Computed values

magnesium cadmium oxide (Mg$_2$CdO$_3$) (P2/m, no. 10) | MACE-MPA-0 (machine-learned potential) | E$_{form}$: -2.18 eV per atom
potassium mercury neptunium oxide (K$_2$HgNpO$_6$) (C2/m, no. 12) | r2SCAN | E$_{form}$: -1.87 eV per atom